Calculated properties

We ran r²SCAN on LiHoZrS4 (Imma) and found that its V/N is 23.0 Å³ per atom.

When cubic magnesium gallium oxide MgGa<sub>3</sub>O (Pm-3m, #221) is calculated with r²SCAN, the V/N is 17.4 Å³ per atom.

When Li3AlGa2O6 (P-31m) is calculated with PBEsol, the V/N is 8.8 Å³ per atom.

We ran r²SCAN on tetragonal Nb-Cu compound NbCu (P4/nmm, #129) and found that its V/N is 15.2 Å³ per atom.

When orthorhombic SrNiGeZn<sub>2</sub> (Cmcm, #63) is calculated with PBEsol, the V/N is 18.3 Å³ per atom.

We ran r²SCAN on Nb6MnSn (Pm-3) and found that its V/N is 17.9 Å³ per atom.

We ran HSE06 on orthorhombic cadmium zinc oxide Cd<sub>2</sub>ZnO<sub>3</sub> (Imm2, #44) and found that its V/N is 14.7 Å³ per atom.

When triclinic lithium lead thorium chloride Li<sub>2</sub>PbThCl<sub>8</sub> (P-1, #2) is calculated with r2SCAN+rVV10, the V/N is 27.7 Å³ per atom.

We ran r2SCAN+rVV10 on rhombohedral MoNOF<sub>7</sub> (R3m, #160) and found that its V/N is 13.1 Å³ per atom.

When orthorhombic hafnium titanium tungsten silicide HfTiW<sub>2</sub>Si<sub>4</sub> (Pmmm, #47) is calculated with r2SCAN+SOC, the V/N is 15.0 Å³ per atom.

When trigonal lithium copper aluminum oxide LiCuAl<sub>2</sub>O<sub>4</sub> (P-3m1, #164) is calculated with r²SCAN, the V/N is 8.9 Å³ per atom.

When triclinic Bi<sub>5</sub>O<sub>7</sub>F (P-1, #2) is calculated with r2SCAN+rVV10, the V/N is 17.0 Å³ per atom.